Computed values

According to DFT-r2SCAN, intermetallic BaAlSn$_{3}$ (space group I4mm, #107) has a volume-normalized absorption cross section of a small nanosphere in water (400–700 nm) of 11 μm²/μm³ and a volume-normalized absorption cross section of a small nanosphere in water (700–1350 nm) of 4.4 μm²/μm³. At the DFT-r2SCAN level, intermetallic TaVMn$_{2}$ (space group Pmma, #51) shows a volume-normalized absorption cross section of a small nanosphere in water (400–700 nm) of 8.9 μm²/μm³ and a volume-normalized absorption cross section of a small nanosphere in water (700–1350 nm) of 4.4 μm²/μm³. According to DFT-r2SCAN, SrMg8Al4 (space group I4/mmm) has a volume-normalized absorption cross section of a small nanosphere in water (400–700 nm) of 8.7 μm²/μm³ and a volume-normalized absorption cross section of a small nanosphere in water (700–1350 nm) of 2.3 μm²/μm³. According to DFT-r2SCAN, Er$_{2}$Ru$_{3}$Ge$_{5}$ (erbium ruthenium germanide) (space group Ibam, #72) has a volume-normalized absorption cross section of a small nanosphere in water (400–700 nm) of 10 μm²/μm³ and a volume-normalized absorption cross section of a small nanosphere in water (700–1350 nm) of 4.9 μm²/μm³. According to DFT-r2SCAN, Ta2Fe3Si (space group P63/mmc) has a volume-normalized absorption cross section of a small nanosphere in water (400–700 nm) of 12 μm²/μm³ and a volume-normalized absorption cross section of a small nanosphere in water (700–1350 nm) of 4.1 μm²/μm³. According to DFT-r2SCAN, Mg$_{2}$Pd$_{5}$GeSi$_{2}$ (space group P4/mbm, #127) has a volume-normalized absorption cross section of a small nanosphere in water (400–700 nm) of 25 μm²/μm³ and a volume-normalized absorption cross section of a small nanosphere in water (700–1350 nm) of 4.2 μm²/μm³. At the DFT-r2SCAN level, intermetallic Mg$_{6}$Ag$_{5}$Al (space group Immm, #71) shows a volume-normalized absorption cross section of a small nanosphere in water (400–700 nm) of 9.3 μm²/μm³ and a volume-normalized absorption cross section of a small nanosphere in water (700–1350 nm) of 3.2 μm²/μm³. According to DFT-r2SCAN, intermetallic Sc$_{4}$NiPd$_{3}$ (space group P4/mmm, #123) has a volume-normalized absorption cross section of a small nanosphere in water (400–700 nm) of 28 μm²/μm³ and a volume-normalized absorption cross section of a small nanosphere in water (700–1350 nm) of 7.4 μm²/μm³. At the DFT-r2SCAN level, intermetallic YCu$_{4}$ (space group I4/mmm, #139) shows a volume-normalized absorption cross section of a small nanosphere in water (400–700 nm) of 26 μm²/μm³ and a volume-normalized absorption cross section of a small nanosphere in water (700–1350 nm) of 3.7 μm²/μm³. According to r2SCAN+rVV10, Ag$_{2}$MgGaTe$_{4}$ (silver magnesium gallium telluride) (space group I$\bar{4}$, #82) has a volume-normalized absorption cross section of a small nanosphere in water (400–700 nm) of 6.3 μm²/μm³ and a volume-normalized absorption cross section of a small nanosphere in water (700–1350 nm) of 12 μm²/μm³. According to DFT-r2SCAN, intermetallic Mg$_{3}$Ag$_{4}$In$_{2}$ (space group P$\bar{3}$m1, #164) has a volume-normalized absorption cross section of a small nanosphere in water (400–700 nm) of 8.7 μm²/μm³ and a volume-normalized absorption cross section of a small nanosphere in water (700–1350 nm) of 4.7 μm²/μm³. At the DFT-r2SCAN level, intermetallic Zr$_{3}$AgGa$_{3}$ (space group C2/m, #12) shows a volume-normalized absorption cross section of a small nanosphere in water (400–700 nm) of 16 μm²/μm³ and a volume-normalized absorption cross section of a small nanosphere in water (700–1350 nm) of 6.0 μm²/μm³. At the DFT-r2SCAN level, intermetallic Ba$_{3}$Au$_{4}$Ga$_{4}$ (space group Immm, #71) shows a volume-normalized absorption cross section of a small nanosphere in water (400–700 nm) of 31 μm²/μm³ and a volume-normalized absorption cross section of a small nanosphere in water (700–1350 nm) of 5.4 μm²/μm³. According to DFT-r2SCAN, intermetallic WRh$_{6}$Zn$_{5}$ (space group Cmmm, #65) has a volume-normalized absorption cross section of a small nanosphere in water (400–700 nm) of 10 μm²/μm³ and a volume-normalized absorption cross section of a small nanosphere in water (700–1350 nm) of 4.4 μm²/μm³. At the DFT-r2SCAN level, intermetallic La$_{8}$IrZn$_{2}$ (space group C2/m, #12) shows a volume-normalized absorption cross section of a small nanosphere in water (400–700 nm) of 17 μm²/μm³ and a volume-normalized absorption cross section of a small nanosphere in water (700–1350 nm) of 3.7 μm²/μm³. According to DFT-r2SCAN, intermetallic Hf$_{2}$Ni (space group I4/mcm, #140) has a volume-normalized absorption cross section of a small nanosphere in water (400–700 nm) of 17 μm²/μm³ and a volume-normalized absorption cross section of a small nanosphere in water (700–1350 nm) of 3.7 μm²/μm³. At the DFT-r2SCAN level, Eu2IrGa3 (space group P63/mmc) shows a volume-normalized absorption cross section of a small nanosphere in water (400–700 nm) of 15 μm²/μm³ and a volume-normalized absorption cross section of a small nanosphere in water (700–1350 nm) of 5.6 μm²/μm³. According to DFT-r2SCAN, intermetallic Ag$_{4}$Sn (space group I4/m, #87) has a volume-normalized absorption cross section of a small nanosphere in water (400–700 nm) of 18 μm²/μm³ and a volume-normalized absorption cross section of a small nanosphere in water (700–1350 nm) of 3.3 μm²/μm³. At the DFT-r2SCAN level, MnFe7 (space group I4/mmm) shows a volume-normalized absorption cross section of a small nanosphere in water (400–700 nm) of 16 μm²/μm³ and a volume-normalized absorption cross section of a small nanosphere in water (700–1350 nm) of 7.4 μm²/μm³. According to DFT-r2SCAN, intermetallic Ni$_{2}$CuGa (space group P4/mmm, #123) has a volume-normalized absorption cross section of a small nanosphere in water (400–700 nm) of 19 μm²/μm³ and a volume-normalized absorption cross section of a small nanosphere in water (700–1350 nm) of 4.0 μm²/μm³. At the DFT-r2SCAN level, ordered VW$_{0.5}$Mo$_{0.5}$ (space group F$\bar{4}$3m, #216) shows a volume-normalized absorption cross section of a small nanosphere in water (400–700 nm) of 11 μm²/μm³ and a volume-normalized absorption cross section of a small nanosphere in water (700–1350 nm) of 4.4 μm²/μm³. At the DFT-r2SCAN level, ZnNi3B2 (space group C2/m, #12) shows a volume-normalized absorption cross section of a small nanosphere in water (400–700 nm) of 15 μm²/μm³ and a volume-normalized absorption cross section of a small nanosphere in water (700–1350 nm) of 6.3 μm²/μm³. According to DFT-r2SCAN, Sc$_{8}$CTe$_{3}$S$_{3}$ (space group R$\bar{3}$m, #166) has a volume-normalized absorption cross section of a small nanosphere in water (400–700 nm) of 20 μm²/μm³ and a volume-normalized absorption cross section of a small nanosphere in water (700–1350 nm) of 9.4 μm²/μm³. According to DFT-r2SCAN, Rh6PtCu (space group C2/m) has a volume-normalized absorption cross section of a small nanosphere in water (400–700 nm) of 7.1 μm²/μm³ and a volume-normalized absorption cross section of a small nanosphere in water (700–1350 nm) of 1.4 μm²/μm³.